crystal & space group & method & result \\
\hline
hexagonal LuLiO2 & P63/mmc, no. 194 & BEEF-vdW & volume of the unit cell (Z = 2) 117.5 Å³ \\
trigonal ordered InSe0.5S0.5 & P3m1, no. 156 & r²SCAN+D3(BJ) & conventional cell volume 448.6 Å³; number of atoms in the cell 16 \\